[PBEsol] Mo2Ru3Si3Ge2 (P2/m), neutral Si vacancy (next to 2 Ge, 2 Mo, 6 Ru and 4 Si), 30-atom cell: mean density of states in a window of roughly ±0.4 eV centred on EF = 0.552 states/eV per atom
[PBEsol] monoclinic ordered NbAs0.5P0.5 (Pc), shear strain of +1.8% between the [100] and [010] directions (remark: without LO-TO splitting): highest Γ-point phonon frequency = 374 cm^-1